Calculated properties

With r2SCAN, we obtain for Zr₂CoAs (P2₁/m) a conventional cell volume (8 atoms) of 140.6 Å³.